First-principles data

Cs$_2$Li$_2$O$_4$Si [P$\bar{1}$] was studied in MACE-MPA-0 (machine-learned potential), where its volume of the conventional unit cell (18 atoms) equals 301.7 Å³ and its volume per atom equals 16.76 Å³.